Simulation summary

Compound  Symmetry  Case  Method  Remark  Result
RuFeP4  P2/m  +1% biaxial strain in the (001) plane  HSE06  -  longest Fe bond length in the first coordination shell 2.265 Å; lattice strain Δd/d0 of the (001) planes -0.273 %
La3TaO7(001)/CdZnTe2(100) [zincblende (110)] stack  -  -  r²SCAN+rVV10 with HSE06 band edges  -  ΔEv (La3TaO7 relative to CdZnTe2) -2.45 eV; ΔEc (La3TaO7 relative to CdZnTe2) 0.95 eV
ThRh4B4  P42/nmc  -  r2SCAN  -  unscreened Drude ħω_p 3.80 eV; minimum principal-axis bare plasma energy ħω_p,min 2.76 eV; lowest-energy plasmon 16.72 eV; total solar absorptance of an opaque surface 44 %; visible light transmission (VLT) through a 10 nm film 26 %; bandwidth of hyperbolic dispersion 0.00 eV
Fe2InO4  C2/m  -  r²SCAN+U  -  stiffness matrix element C11 249 GPa; stiffness matrix element C12 149 GPa; stiffness matrix element C13 132 GPa; stiffness matrix element C22 256 GPa; stiffness matrix element C23 127 GPa; stiffness matrix element C33 228 GPa
AlVMoO7  Pnma  -  HSE06  -  calculated min. direct gap 3.86 eV; calculated band-gap energy (incl. SOC) 3.86 eV
V2AlC MAX phase  P63/mmc  -  r2SCAN  -  mean coefficient of linear thermal expansion at 1000 K 9.1 ppm/°C; mean coefficient of linear thermal expansion at 1300 K 9.3 ppm/°C
Sr4Bi4Mn2Nb4O23  C2/m  -  r²SCAN+U  -  magnetic moment per atom 0.0 μ_B/atom
Ru3CuAl8  C2/m  -  vdW-DF-C09  -  calculated band gap 0.0 eV
Rb4NiO4(010) surface  C2/m  12.7 Å film  HISS  -  calculated band gap 1.2 eV
BaSr2Fe2O6  I4/mmm  -  r²SCAN+U  -  Fe–O nearest-neighbor distance 1.87 Å; Sr–O nearest-neighbor distance 2.46 Å; Ba–O nearest-neighbor distance 2.73 Å
Ni5Pd2Pt5  C2/m  -  r2SCAN  -  magnetic moment per atom 0.6 μ_B/atom
TlErS2  R-3m  holes  HSE06  -  Seebeck coefficient α for a doping density of 1e+18/cm³ at 600 K 461 μV/K; Seebeck coefficient α for a doping density of 1e+19/cm³ at 600 K 267 μV/K; Seebeck coefficient α for a doping density of 1e+20/cm³ at 600 K 104 μV/K
Sc4Ir2Pd  R-3m  -  r2SCAN  -  ΔHf -1.0 eV/atom
Ni2Cu2Al  I4/mmm  -2% biaxial strain in the (001) plane  PET-OMat-S (machine-learned potential)  -  lowest optical-branch frequency at the BZ center (negative for an imaginary mode) 146.4 1/cm
BaAuZn2  R-3m  -  PBEsol  -  second-order elastic constant C13 23.60 GPa; second-order elastic constant C33 66.67 GPa; second-order elastic constant C44 9.44 GPa; νH 0.358; polycrystalline longitudinal sound velocity 3.027 km s⁻¹; aggregate shear-wave velocity VS 1.425 km s⁻¹
CuScS2(11-20)/CuRhO2(01-12) stack  -  -  r²SCAN+rVV10 with HSE06 band edges  -  ΔEv (CuScS2 relative to CuRhO2) 0.38 eV; ΔEc (CuScS2 relative to CuRhO2) -0.06 eV
Ca2NiPd  Fm-3m  -  r2SCAN  -  density 4.939 g/cc; average nearest-neighbor distance 2.992 Å; cell length a 6.909 Å; mean distance d_avg of the 8 nearest atoms from the Ni site 2.992 Å
Ca2Bi10O17  P1  -  r²SCAN+rVV10 and r²SCAN  -  conduction-band Fröhlich electron–phonon coupling constant 4.17; electron polaron binding energy 187 meV; average LO phonon energy 43 meV
HfTiMoNi  F-43m  (110) surface, 4.4 Å film  r2SCAN  -  average nearest-neighbor distance 2.497 Å; distance between the top and bottom atomic planes of the slab 2.416 Å; shortest interatomic distance 2.441 Å
cubic Sc2O3  Ia-3  Al on Sc's site next to interstitial H  r2SCAN  Al_Sc–H_i(-1) is lower with its parts further apart  (+/-) thermodynamic transition level above the valence band edge 3.13 eV
CdGaAsO  P1  no spin  r²SCAN+rVV10  -  density 6.18 g/cc; cohesive energy (E_coh) 3.51 eV/atom; total density of states (TDOS) at EF 0.017 per eV per atom
CaPd2Zn  R-3m  -  r2SCAN  -  bulk modulus K 57 GPa
GdCuSi  P63/mmc  -4.5% biaxial strain in the (10-10) plane  PBEsol  -  DOS within ~0.2 eV of EF 0.334 states/eV per atom; spin polarization near EF 40.19 %; highest spin moment of any atom 6.814 μB; energy relative to the unstrained structure 50.17 meV/atom; mean biaxial stress (tension positive) -10.18 GPa
ordered AgAlTe0.5S1.5  C2  -  r²SCAN+rVV10  -  bulk modulus K 63 GPa